DFT results

| crystal | symmetry | theory | energy above hull [meV/atom] | cohesive energy [eV/atom] | density [g/cm³] | experimental value |
|---|---|---|---|---|---|---|
| orthorhombic CaLu2O4 | No. 63 | DFT (r2SCAN) | 44 | 6.79 | 8.08 | CaLu2O4 (CaFe2O4 type, Pnma): density 8.09 g/cm³ (single crystal, X-ray diffraction) |